r2SCAN predicts that NbPd6Cu5 (Cmmm) has a per-atom electron population of the occupied Nb(4d) states of 4.0, a Nb 4d-band center vs. EF (occupied states) of -3.58 eV, a per-atom electron population of the occupied Pd(4d) states of 9.3, a Pd 4d-band center vs. EF (occupied states) of -3.28 eV, a per-atom electron population of the occupied Cu(3d) states of 9.8 and a Cu 3d-band center vs. EF (occupied states) of -2.47 eV.
r²SCAN+rVV10 predicts that C12H30N8O6Pt (P-1) has a per-atom electron population of the occupied N(2p) states of 3.6, a normalized first moment of the occupied N 2p projected density of states about the VBM of -5.50 eV, a per-atom electron population of the occupied H(1s) states of 0.5 and a normalized first moment of the occupied H 1s projected density of states about the VBM of -6.78 eV.
r²SCAN+U gives Ba2Tb2Cu2Ti2O11 (P4/mmm) a per-atom electron population of the occupied Ti(3d) states of 1.9, a normalized first moment of the occupied Ti 3d projected density of states about the VBM of -3.85 eV, a per-atom electron population of the occupied O(2p) states of 5.1 and a normalized first moment of the occupied O 2p projected density of states about the VBM of -2.67 eV.
r2SCAN gives ZrTi2 (Cmcm) a per-atom electron population of the occupied Zr(4d) states of 3.3, a Zr 4d-band center vs. EF (occupied states) of -1.67 eV, a per-atom electron population of the occupied Ti(3d) states of 2.9 and a Ti 3d-band center vs. EF (occupied states) of -1.31 eV.
r²SCAN+U predicts that Cs4UBr7 (C2/m) has a per-atom electron population of the occupied Cs(5p) states of 6.0, a normalized first moment of the occupied Cs 5p projected density of states about the VBM of -8.59 eV, a per-atom electron population of the occupied U(6d) states of 1.8, a per-atom electron population of the occupied U(5f) states of 3.2, a normalized first moment of the occupied U 5f projected density of states about the VBM of -0.15 eV and a per-atom electron population of the occupied Br(4p) states of 5.6.
r2SCAN predicts that Ca2Ir4GaSi3 (P-4m2) has a per-atom electron population of the occupied Si(3p) states of 2.9 and a Si 3p-band center vs. EF (occupied states) of -4.35 eV.
r2SCAN predicts that Ba4Mg3Ag2 (C2/m) has a per-atom electron population of the occupied Ba(5p) states of 6.0, a Ba 5p-band center vs. EF (occupied states) of -14.46 eV, a per-atom electron population of the occupied Ag(4d) states of 9.9 and an Ag 4d-band center vs. EF (occupied states) of -5.00 eV.
r²SCAN+rVV10 gives Ca2LaN (P4/nmm) a per-atom electron population of the occupied La(5d) states of 1.7, a La 5d-band center vs. EF (occupied states) of -2.30 eV, a per-atom electron population of the occupied La(4f) states of 0.2, a La 4f-band center vs. EF (occupied states) of -2.30 eV, a per-atom electron population of the occupied N(2p) states of 4.1 and a N 2p-band center vs. EF (occupied states) of -2.63 eV.
r2SCAN gives Cs2KIn3F12 (R-3m) a per-atom electron population of the occupied Cs(5p) states of 5.9, a normalized first moment of the occupied Cs 5p projected density of states about the VBM of -4.21 eV, a per-atom electron population of the occupied K(3p) states of 6.0, a normalized first moment of the occupied K 3p projected density of states about the VBM of -9.05 eV, a per-atom electron population of the occupied In(5s) states of 0.4 and a normalized first moment of the occupied In 5s projected density of states about the VBM of -4.06 eV.
r²SCAN+rVV10 gives CsKTl2Cl4 (P2/m) a per-atom electron population of the occupied Cs(5p) states of 6.0, a normalized first moment of the occupied Cs 5p projected density of states about the VBM of -6.86 eV, a per-atom electron population of the occupied K(3p) states of 6.0, a normalized first moment of the occupied K 3p projected density of states about the VBM of -12.35 eV, a per-atom electron population of the occupied Tl(6s) states of 1.9 and a normalized first moment of the occupied Tl 6s projected density of states about the VBM of -3.29 eV.
r2SCAN predicts that Sr2AgSi3 (Fddd) has a per-atom electron population of the occupied Ag(4d) states of 9.8, an Ag 4d-band center vs. EF (occupied states) of -5.55 eV, a per-atom electron population of the occupied Si(3p) states of 3.5 and a Si 3p-band center vs. EF (occupied states) of -2.83 eV.
r2SCAN gives Sc3RuIr2Ge3 (Amm2) a per-atom electron population of the occupied Sc(3d) states of 1.9, a Sc 3d-band center vs. EF (occupied states) of -2.31 eV, a per-atom electron population of the occupied Ru(4d) states of 7.5, a Ru 4d-band center vs. EF (occupied states) of -2.29 eV, a per-atom electron population of the occupied Ir(5d) states of 8.0 and an Ir 5d-band center vs. EF (occupied states) of -3.01 eV.
r2SCAN gives Sc2Pd3In2 (R-3m) a per-atom electron population of the occupied In(5p) states of 2.3 and an In 5p-band center vs. EF (occupied states) of -3.15 eV.
r2SCAN gives Y2Ga3Sn3 (Pmmm) a per-atom electron population of the occupied Sn(5s) states of 1.4, a Sn 5s-band center vs. EF (occupied states) of -7.33 eV, a per-atom electron population of the occupied Sn(5p) states of 2.5 and a Sn 5p-band center vs. EF (occupied states) of -3.22 eV.
r²SCAN+U gives BiMnPaO6 (P312) a per-atom electron population of the occupied Bi(6s) states of 1.8, a normalized first moment of the occupied Bi 6s projected density of states about the VBM of -8.16 eV, a per-atom electron population of the occupied Bi(6p) states of 1.2, a normalized first moment of the occupied Bi 6p projected density of states about the VBM of -4.74 eV, a per-atom electron population of the occupied Mn(3d) states of 4.8 and a normalized first moment of the occupied Mn 3d projected density of states about the VBM of -4.92 eV.
r2SCAN predicts that Sr2AuGa4Al3 (P-4m2) has a per-atom electron population of the occupied Au(5d) states of 9.6, an Au 5d-band center vs. EF (occupied states) of -4.92 eV, a per-atom electron population of the occupied Ga(4s) states of 1.2, a Ga 4s-band center vs. EF (occupied states) of -6.58 eV, a per-atom electron population of the occupied Ga(4p) states of 2.5 and a Ga 4p-band center vs. EF (occupied states) of -2.94 eV.
r²SCAN+rVV10 predicts that Ba3Ag2As4 (C2/m) has a per-atom electron population of the occupied As(4p) states of 4.3 and an As 4p-band center vs. EF (occupied states) of -2.38 eV.
r²SCAN+U gives Ac3FeO6 (Cmc2_1) a per-atom electron population of the occupied O(2p) states of 4.8 and a normalized first moment of the occupied O 2p projected density of states about the VBM of -1.66 eV.
r2SCAN predicts that Fr3PdF5 (P4/mbm) has a per-atom electron population of the occupied Pd(4d) states of 8.4, a normalized first moment of the occupied Pd 4d projected density of states about the VBM of -1.07 eV, a per-atom electron population of the occupied F(2p) states of 5.7 and a normalized first moment of the occupied F 2p projected density of states about the VBM of -2.79 eV.
r²SCAN+rVV10 predicts that C6H14F2MoN2O4 (C2/c) has a per-atom electron population of the occupied C(2p) states of 2.8, a normalized first moment of the occupied C 2p projected density of states about the VBM of -4.62 eV, a per-atom electron population of the occupied O(2p) states of 4.6, a normalized first moment of the occupied O 2p projected density of states about the VBM of -2.73 eV, a per-atom electron population of the occupied F(2p) states of 5.5 and a normalized first moment of the occupied F 2p projected density of states about the VBM of -3.75 eV.
r²SCAN+U gives NiPtPoO6 (P4_2nm) a per-atom electron population of the occupied O(2p) states of 4.9 and an O 2p-band center vs. EF (occupied states) of -3.52 eV.
r²SCAN+U gives Sr8Co8O23 (Fmm2) a per-atom electron population of the occupied Co(3d) states of 6.8, a Co 3d-band center vs. EF (occupied states) of -5.07 eV, a per-atom electron population of the occupied O(2p) states of 5.1 and an O 2p-band center vs. EF (occupied states) of -2.55 eV.
r2SCAN predicts that La6RuAg2 (P2_1/c) has a per-atom electron population of the occupied Ag(4d) states of 9.7 and an Ag 4d-band center vs. EF (occupied states) of -5.14 eV.
r²SCAN+rVV10 gives C10H6Br2Cl2CuI2N2 (C2/c) a per-atom electron population of the occupied Cu(3d) states of 9.3, a normalized first moment of the occupied Cu 3d projected density of states about the VBM of -2.24 eV, a per-atom electron population of the occupied C(2p) states of 2.7, a normalized first moment of the occupied C 2p projected density of states about the VBM of -5.22 eV, a per-atom electron population of the occupied N(2p) states of 3.4 and a normalized first moment of the occupied N 2p projected density of states about the VBM of -5.13 eV.